{"compound": "Co2Pr2I", "space_group": "P63/mmc, #194", "system": "(0001) slab, terminated by a half-occupied layer of I over Pr", "method": "r2SCAN+rVV10", "tensile surface stress τ averaged over in-plane directions [N/m]": 0.2}
{"compound": "KNaSmTaO5", "space_group": "P4/nmm", "system": "Er on Na's site, in the growth that favours it most", "method": "r2SCAN with HSE06 band edges", "remark": "further charges may be stable", "formation energy in the +2 charge state with the Fermi level at the valence band maximum [eV]": -6.61, "formation energy in the +1 charge state with the Fermi level at the valence band maximum [eV]": -2.47, "formation energy in the 0 charge state with the Fermi level at the valence band maximum [eV]": 2.00}
{"compound": "wurtzstannite ZnCu2SiSe4", "system": "n-type conduction", "method": "HSE06 + spin-orbit coupling", "thermopower S with 1e+18 carriers/cm³ at 600 K [μV K⁻¹]": -353, "thermopower S with 1e+19 carriers/cm³ at 600 K [μV K⁻¹]": -171, "thermopower S with 1e+20 carriers/cm³ at 600 K [μV K⁻¹]": -78}
{"compound": "UNiBi2O8", "space_group": "Cmmm, #65", "method": "r2SCAN+U", "mean Bader charge on bismuth atoms [e]": 2.27, "mean Bader charge on nickel atoms [e]": 1.40, "mean Bader charge on uranium atoms [e]": 3.02, "mean Bader charge on oxygen atoms [e]": -1.12}
{"compound": "SnPdLuLi", "space_group": "F-43m, #216", "method": "hybrid DFT (HSE06)", "lowest zone-centre optic mode frequency (negative when imaginary) [cm^-1]": 131.8}
{"compound": "CdZnSe2", "space_group": "P-4m2", "system": "Cd vacancy, in the growth that favours it most", "method": "r2SCAN+rVV10 with HSE06 band edges", "remark": "further charges may be stable", "defect formation enthalpy with the Fermi energy at midgap [eV]": 1.44}
{"compound": "AlInTe3", "space_group": "Cc, #9", "method": "r2SCAN+rVV10", "elastic modulus c11 [GPa]": 52.2, "elastic modulus c12 [GPa]": 16.5, "elastic modulus c13 [GPa]": 9.9, "elastic modulus c22 [GPa]": 44.0, "elastic modulus c23 [GPa]": 13.5, "elastic modulus c33 [GPa]": 63.1}
{"compound": "Pd9RhMn2", "space_group": "P4/mmm, #123", "method": "DFT (r2SCAN)", "shortest Mn–Pd bond length [Å]": 2.74, "smallest palladium–palladium separation d_min [Å]": 2.75, "shortest Rh–Pd bond length [Å]": 2.75}
{"compound": "In4Ir2La3", "space_group": "P-6, #174", "method": "DFT (r2SCAN)", "shear elastic modulus [GPa]": 31.0, "modulus of elasticity in tension [GPa]": 82.5, "Poisson's ratio σ": 0.33, "calculated density [g/cm3]": 9.31, "bulk modulus [GPa]": 81.0, "A_U": 0.70}
{"compound": "Bi2CaO6", "space_group": "P-31m, #162", "method": "DFT (r2SCAN)", "Bi 6s orbital occupancy per atom": 1.0, "occupied Bi 6s band center relative to the valence band maximum [eV]": -8.35, "Bi 6p orbital occupancy per atom": 1.1, "occupied Bi 6p band center relative to the valence band maximum [eV]": -3.51, "O 2p orbital occupancy per atom": 5.0, "occupied O 2p band center relative to the valence band maximum [eV]": -1.60}
{"compound": "Ga2ZnO4", "space_group": "Imma, #74", "system": "aluminum-on-zinc substitution (AlZn), defect formation energy minimized over growth conditions", "method": "r2SCAN with HSE06 band edges", "remark": "further charges may be stable", "formation energy in the +1 charge state with the Fermi level at the valence band maximum [eV]": -2.96}
{"compound": "K2Mo2O5(C2O4)2·2H2O", "space_group": "P21/c, #14", "method": "r2SCAN+U+rVV10", "C 2p orbital occupancy per atom": 1.9, "occupied C 2p band center relative to the valence band maximum [eV]": -6.14, "O 2p orbital occupancy per atom": 4.7, "occupied O 2p band center relative to the valence band maximum [eV]": -2.92}
{"compound": "GaGeS", "space_group": "R-3m, #166", "system": "absolute temperature 300 K", "method": "r2SCAN+rVV10", "phonon frequency below which 50% of the heat is carried for a grain size of 100 nm [cm^-1]": 81, "phonon frequency below which 90% of the heat is carried for a grain size of 100 nm [cm^-1]": 137}
{"compound": "ZrW2", "space_group": "Fd-3m", "system": "(100) surface, ending in 2 W over Zr", "method": "DFT (r2SCAN)", "WF [eV]": 4.05}
{"compound": "Sc2Ge2TeF13", "space_group": "P-1", "method": "DFT (r2SCAN)", "r2SCAN electronic dielectric constant": 2.57}
{"compound": "ZrHf3O8", "space_group": "P1, #1", "system": "electron trapped by its own lattice distortion", "method": "DFT (r2SCAN)", "self-trapping energy [eV]": 0.44, "depth of the level below the bottom of the conduction band [eV]": 1.35, "distortion energy E_dist [eV]": 0.91}
{"compound": "Li2KF3", "space_group": "Immm, #71", "method": "hybrid DFT (HSE06)", "lowest zone-centre optic mode frequency (negative when imaginary) [cm^-1]": 125.4}
{"compound": "AlCa3As3", "space_group": "Pnma, #62", "system": "absolute temperature 300 K", "method": "DFT (r2SCAN)", "phonon frequency below which 50% of the heat is carried for a grain size of 100 nm [cm^-1]": 69, "phonon frequency below which 90% of the heat is carried for a grain size of 100 nm [cm^-1]": 148}
{"compound": "CsCl-type CoTi", "system": "absolute temperature 600 K", "method": "DFT (r2SCAN)", "median mean free path of heat-carrying phonons [nm]": 21, "median phonon group velocity (heat-carrying modes) [km s⁻¹]": 2.7, "median relaxation time of heat-carrying phonons [ps]": 7.8}
{"compound": "CsRaPSe4", "space_group": "P21/m", "method": "r2SCAN+rVV10", "ΔH_f [eV per atom]": -1.23}
{"compound": "NiVLa2O6", "space_group": "R-3, #148", "method": "DFT (r2SCAN)", "remark": "not the ground state", "c11 [GPa]": 287.2, "c12 [GPa]": 152.9, "c13 [GPa]": 119.4, "c33 [GPa]": 284.6, "c44 [GPa]": -10.47, "largest local magnetic moment (spin contribution) [μ_B]": 1.640}
{"compound": "Nb2Bi2BaO9", "space_group": "I4/mmm, #139", "method": "r2SCAN + spin-orbit coupling", "a-axis Seebeck coefficient α_a (undoped, T = 900 K) [μV K⁻¹]": -816}
{"compound": "wurtzite AlN", "space_group": "P63mc", "system": "O on N's site next to O on N's site", "method": "PBE0", "metastable acceptor level (0/1-) above E_v [eV]": 5.86, "metastable double acceptor level (1-/2-) above E_v [eV]": 5.82}
{"compound": "BeZnI4", "space_group": "I222, #23", "method": "hybrid DFT (HSE06)", "theoretical E_g (direct) [eV]": 4.49, "theoretical energy gap including spin-orbit interaction [eV]": 3.69, "theoretical E_g^dir (with SOC) [eV]": 4.10}